Calculated properties

NaNbB4 [P6/mmm] by r2SCAN meta-GGA => E<sub>form</sub> -0.4 eV per atom
gold indium antimonide (AuInSb<sub>2</sub>) [P4mm, No. 99] by MACE-MPA-0 (machine-learned potential) (remark: doubtful: it relaxed to a cell whose proportions differ from the given one's by over 8%) => E<sub>form</sub> 0.1 eV per atom
ScGe2 [I41/amd] by r2SCAN meta-GGA => E<sub>form</sub> -0.6 eV per atom
scandium molybdenum oxide (ScMo<sub>2</sub>O<sub>6</sub>) [P4<sub>2</sub>/mnm, No. 136] by r2SCAN meta-GGA => E<sub>form</sub> -2.5 eV per atom